[r2SCAN] monoclinic Sr3Eu3Mg2Si4O16 [P2/c] (remark: the magnetic order is undecided): net magnetic moment = 21.0 μB per formula unit
[SCAN] Mn2NiCuSb2 [R3m]: net moment per formula unit = 9.00 μB
[optB86b-vdW] KAuBiBr [P-3m1]: net moment = 0.00 μB/formula unit
[PBE] Y2BiO2 [I4/mmm]: total magnetic moment = 0.00 μB/formula unit
[HSE06] In2Te2Se [Cc]: magnetic moment = 0.00 μB per formula unit
[r2SCAN] triclinic SiB2O5 [P1]: magnetic moment = 0.00 μB/formula unit
[BLYP] orthorhombic SrNiOS [Pmmm] (remark: doubtful; another spin order may be lower): magnetic moment = 0.59 μB/formula unit
[rVV10] L10 MnPt (remark: in its own antiferromagnetic order): magnetic moment per formula unit = 0.00 μB
[r2SCAN] orthorhombic Gd2UO6 [Immm]: total magnetic moment per formula unit = 0.00 μB
[PBEsol] orthorhombic Th3Ir3Sn2Ge [Amm2]: net moment = 0.00 μB/formula unit
[r2SCAN] monoclinic MgHfZrN3 [C2/m]: net magnetisation = 0.00 μB per formula unit
[r2SCAN] hexagonal LuB3C3 [P-62m]: net magnetic moment = 0.00 μB/formula unit
[r2SCAN] LiMg4BiSb2 [R-3m]: total magnetic moment = 0.00 μB/formula unit
[r2SCAN+U] monoclinic Li2MgNi2O5 [Cm] (remark: the magnetic order is undecided): magnetic moment per formula unit = 2.0 μB
[PBE0] monoclinic K3Mo10O30 [C2/m]: magnetic moment per formula unit = 0.33 μB
[PBE] orthorhombic SrP2O3N2 [Pmc21]: magnetic moment = 0.00 μB/formula unit